Calculations on orthorhombic YbPdSb in Pnma with r2SCAN yield an energy above hull of 0.0 meV/atom, a cohesive energy of 3.96 eV/atom, a states at Fermi level of 0.91 per eV per atom, an unenhanced Sommerfeld coefficient of 6.42 mJ/(mol K²), a density of 10.07 g/cm³ and a formation energy with spin-orbit coupling of -1.077 eV/atom. In the lab, YbPdSb (MgAgAs type, F-43m) shows a Sommerfeld coefficient of 471 mJ/(mol K²).
With r2SCAN, we obtain for AcIr3Ge2 in P6/mmm an energy above hull of 0.0 meV/atom, a cohesive energy of 6.14 eV/atom, a states at Fermi level of 0.22 per eV per atom, an unenhanced Sommerfeld coefficient of 3.06 mJ/(mol K²), a density of 14.43 g/cm³ and a formation energy with spin-orbit coupling of -0.670 eV/atom.
With r2SCAN, we obtain for tetragonal SrMgAuSn2 in I-4m2 an energy above hull of 48 meV/atom, a cohesive energy of 3.25 eV/atom, a states at Fermi level of 0.22 per eV per atom, an unenhanced Sommerfeld coefficient of 2.60 mJ/(mol K²), a density of 6.97 g/cm³ and a formation energy with spin-orbit coupling of -0.564 eV/atom.
Calculations on tetragonal Sc2PdZn in P4/mmm with r2SCAN yield an energy above hull of 5 meV/atom, a cohesive energy of 4.06 eV/atom, a states at Fermi level of 0.62 per eV per atom, an unenhanced Sommerfeld coefficient of 5.84 mJ/(mol K²) and a density of 5.99 g/cm³.
With r2SCAN, we obtain for La3NiPt2In3 in P-62m an energy above hull of 0.0 meV/atom, a cohesive energy of 4.82 eV/atom, a states at Fermi level of 0.91 per eV per atom, an unenhanced Sommerfeld coefficient of 19.17 mJ/(mol K²), a density of 9.50 g/cm³ and a formation energy with spin-orbit coupling of -0.921 eV/atom.
With r2SCAN, we obtain for tetragonal TiNi2 in I4/mmm an energy above hull of 68 meV/atom, a cohesive energy of 5.04 eV/atom, a states at Fermi level of 0.78 per eV per atom, an unenhanced Sommerfeld coefficient of 5.49 mJ/(mol K²) and a density of 7.52 g/cm³.
With r2SCAN, we obtain for Y3GaAl2 in P-3m1 an energy above hull of 76 meV/atom, a cohesive energy of 4.23 eV/atom, a states at Fermi level of 0.33 per eV per atom, an unenhanced Sommerfeld coefficient of 4.68 mJ/(mol K²) and a density of 4.67 g/cm³.
With r2SCAN, we obtain for orthorhombic EuY3Se4 in Pmmm an energy above hull of 12 meV/atom, a cohesive energy of 5.17 eV/atom, a states at Fermi level of 0.44 per eV per atom, an unenhanced Sommerfeld coefficient of 8.32 mJ/(mol K²) and a density of 6.15 g/cm³.